Calculated properties

Compound & Space group & Case & Theory & Remark & Result \\
\hline
HfCuKS3 & Cmcm & - & DFT-r2SCAN & - & absolute value of the nuclear quadrupole coupling constant of copper 3.08 MHz; frequency of the uppermost Cu NQR line 1.59 MHz; Vzz at the Hf nucleus 7.19 ×10²¹ V/m²; ηQ(Hf) 0.14; absolute value of the nuclear quadrupole coupling constant of hafnium 586 MHz; frequency of the uppermost Hf NQR line 125 MHz \\
La6NiRuIn2 & R-3 & - & DFT-r2SCAN & - & elastic modulus c15 -0.7 GPa \\
Pt6AuGa & P4/mmm & - & DFT-r2SCAN & - & unscreened intraband plasma energy 5.69 eV; smallest principal Drude plasma energy ħω_p 5.43 eV; −Re(ε)/Im(ε) at a wavelength of 633 nm 0.39; fraction of incident sunlight absorbed by an opaque specimen 30 %; visible light transmission (VLT) through a 10 nm film 20 %; width of the hyperbolic region 0.00 eV \\
Y4AsSe3 & I4/mmm & - & DFT-r2SCAN & - & selenium 4p band centre (filled states only, Fermi level at zero) -5.22 eV \\
MnPd2PtO6 & Cmmm & +1.5% biaxial strain in the (001) plane, other dimensions held & WC & - & N(E) within ~0.2 eV of EF 0.413 states/eV per atom; degree of spin polarisation around EF -26.24 %; largest local spin magnetic moment μ_spin 4.124 μB \\
BiI2Br & C2/m & - & r2SCAN+rVV10 & - & vibrational Helmholtz free energy at 50 K 11 meV/atom; vibrational Helmholtz free energy at 100 K 0.0 meV/atom; vibrational Helmholtz free energy at 200 K -38 meV/atom; vibrational Helmholtz free energy at 298 K -89 meV/atom; vibrational Helmholtz free energy at 600 K -287 meV/atom; vibrational Helmholtz free energy at 1000 K -611 meV/atom \\
Gd3PuB24 & P4/mmm & - & DFT-r2SCAN & - & 5d-projected local density of states at the Fermi level per eV per gadolinium atom 0.31; 4f-projected local density of states at the Fermi level per eV per gadolinium atom 0.25; 6d-projected local density of states at the Fermi level per eV per plutonium atom 0.11; 5f-projected local density of states at the Fermi level per eV per plutonium atom 1.72; 2p-projected local density of states at the Fermi level per eV per boron atom 0.051 \\
NbAmRa2O6 & Fm-3m & - & DFT-r2SCAN & - & me* (DOS) 7.4 m₀; Nc at room temperature 5.1e+20 per cm³; gap to the next-higher conduction band in the same spin channel 0.56 eV; energy separation to the opposite-spin conduction band minimum 0.83 eV; mh* 2.4 m₀; density-of-states mass md* for holes 4.3 m₀ \\
Ni2Fe3 & I4/mmm & - & PBEsol+DMFT & - & long-time d-shell moment in the paramagnet (maximum over sites) 2.041 μB; largest unscreened (instantaneous) d-shell local moment 2.481 μB \\
C16H19BrFeO3 & P2_1 & - & r2SCAN+rVV10 & - & dNN(H–C) 1.08 Å; dNN(C–O) 1.41 Å; smallest carbon–carbon separation d_min 1.42 Å; dNN(C–Br) 1.89 Å; dNN(Fe–C) 1.98 Å \\
C12H12Eu2O16 & P-1 & - & r2SCAN+rVV10 & - & average atomic basin volume of europium from Bader analysis 14.3 Å3; average atomic basin volume of hydrogen from Bader analysis 3.3 Å3; average atomic basin volume of carbon from Bader analysis 7.8 Å3; average atomic basin volume of oxygen from Bader analysis 16.3 Å3 \\
PuDy3Na4S8 & R-3m & - & DFT-HSE06 & 4f levels left out & calculated band gap 2.3 eV \\
amorphous Al0.82Sr0.13Zr0.05O1.46 & - & - & r2SCAN+rVV10 & a learned potential made the glass & harmonic vibrational heat capacity per unit mass at 100 K 0.225 J/(g K); harmonic vibrational heat capacity per unit mass at 150 K 0.368 J/(g K); harmonic vibrational heat capacity per unit mass at 200 K 0.491 J/(g K); harmonic vibrational heat capacity per unit mass at 250 K 0.592 J/(g K); harmonic vibrational heat capacity per unit mass at room temperature 0.671 J/(g K); harmonic vibrational heat capacity per unit mass at 400 K 0.780 J/(g K) \\
Ni2Tl3F7 & Cmmm & - & r2SCAN+U+rVV10 & - & me* along c 0.35 m₀; electron effective mass along a 0.78 m₀; conduction-band effective mass along b 1.0 m₀ \\
AlZr4Sc3 & Immm & - & DFT-r2SCAN & - & volume-specific absorption cross-section σ_abs/V of a small sphere in H₂O (400–700 nm) 14 μm²/μm³; volume-specific absorption cross-section σ_abs/V of a small sphere in H₂O (700–1350 nm) 5.1 μm²/μm³ \\
CuNd2RbS4 & Cmcm & absolute temperature 600 K & DFT-r2SCAN & - & lattice thermal conductivity κL in the a direction 1.5 W/m-K; LTC along the b-axis 0.92 W/m-K; lattice thermal conductivity along the c axis 1.0 W/m-K \\
CuCoSr2P2 & P-6m2 & - & DFT-r2SCAN & - & calculated density 4.950 g/cc; mean nearest-neighbour distance 2.580 Å; a-axis length 3.951 Å; lattice parameter c 8.923 Å; average nearest-neighbor distance at the 3-coordinate Co site 2.281 Å \\
VLiSi2O6 clinopyroxene & C2/c & - & r2SCAN+U & - & Vzz at the Li nucleus -0.079 ×10²¹ V/m²; ηQ(Li) 0.31; absolute value of the nuclear quadrupole coupling constant of lithium 0.076 MHz; frequency of the uppermost Li NQR line 0.039 MHz; Vzz at the V nucleus -8.18 ×10²¹ V/m²; ηQ(V) 0.05 \\
Sr3Al2PuO9 & P-3m1 & - & DFT-r2SCAN & - & net spin moment 0.0 μB per atom \\
In2CdGeN4 & I-42m & - & r2SCAN + SOC & The undoped crystal's own electrons and holes change the coefficient by 10 μV/K or more up to 10¹⁹ per cm³ at 600 K and up to 10²⁰ at 900 K, and the second set's often at heavier doping and lower temperature too. Those values, of which some even have their sign reversed, hang on the gap, and on giving electrons and holes the same relaxation time. r2SCAN usually makes a gap too narrow. HSE06 gives these bands a gap of 1.16 eV & S_undoped(300 K) with DOS scattering -697 μV K⁻¹; S_undoped(600 K) with DOS scattering -285 μV K⁻¹; S_undoped(900 K) with DOS scattering -162 μV K⁻¹ \\
IrTl2CsBr8 & P2/m & - & r2SCAN+rVV10 & - & μ_0M_s 0.031 T; spin polarization at EF -78 % \\
Ta2Sr4O9 & P6_3/m & - & DFT-r2SCAN & - & electron effective mass m* 1.30 m₀ \\
Bi4MgO8 & P-1 & - & OFR2 & doubtful: it includes the strain energy of another functional's geometry & formation enthalpy -1.3 eV per atom \\
FeO & C2/c & - & PBEsol+DMFT at 600 K & - & magnetic-ion share of the DMFT DOS at the gap edge where that share is smaller (0 if gapless or if a wide band sets the gap) 0.00 % \\
Sr2PdSn8 & P4/mmm & - & DFT-r2SCAN & - & real part of the dielectric constant at a wavelength of 633 nm -23; imaginary part of the dielectric function at 633 nm 22 \\
MnCs3Cl6 & I4/mmm & - & r2SCAN+U+rVV10 shifted to the HSE06 gap & - & calculated absorption onset energy minus bandgap 0.56 eV; E_onset (direct absorption, α = 10/μm) 3.23 eV; α at 589 nm (direct transitions only) 0.00 per μm; ideal PCE at 0.5 μm absorber thickness (direct transitions only) 4.9 % \\
tetragonal chalcocite (Cu2S) & - & free carriers (electrons) & r2SCAN + SOC & The undoped crystal's own electrons and holes change the coefficient by 10 μV/K or more up to 10¹⁸ per cm³ at 900 K, and the second set's often at heavier doping and lower temperature too. Those values hang on the gap, and on giving electrons and holes the same relaxation time. r2SCAN usually makes a gap too narrow & maximum power factor per unit relaxation time (PF/τ) at room temperature 8.1 ×10¹⁰ W/(m K² s); maximum power factor per unit relaxation time (PF/τ) at 600 K 28 ×10¹⁰ W/(m K² s); maximum power factor per unit relaxation time (PF/τ) at 900 K 52 ×10¹⁰ W/(m K² s) \\
ordered Sc0.25In0.25Al0.5N & C2/m & - & MACE-MPA-0 (machine-learned potential) & - & lowest ω_opt(Γ) (< 0 if imaginary) 141.3 cm^-1 \\
PaK3F8 & I4/mmm & - & DFT-r2SCAN & - & Pugh's ratio B/G 1.94; compressional wave velocity 3.94 km s⁻¹; transverse sound velocity 2.17 km s⁻¹; average sound velocity 2.42 km s⁻¹; ΘD 280 K; amorphous limit of the lattice thermal conductivity 0.69 W/m-K \\
RhW4Ta5 & P4/mmm & - & DFT-r2SCAN & - & formation enthalpy -0.2 eV per atom \\
CaMgIn4S8 & R3m & - & r2SCAN + SOC & The undoped crystal's own electrons and holes change the coefficient by 10 μV/K or more up to 10¹⁸ per cm³ at 900 K, and the second set's often at heavier doping and lower temperature too. Those values hang on the gap, and on giving electrons and holes the same relaxation time. r2SCAN usually makes a gap too narrow. HSE06 gives these bands a gap of 1.52 eV & thermopower S (undoped, T = 600 K) -828 μV K⁻¹; thermopower S (undoped, T = 900 K) -546 μV K⁻¹ \\
tetragonal Pb2CsBr5 & - & - & r2SCAN+rVV10 & - & electron effective mass m* 0.53 m₀ \\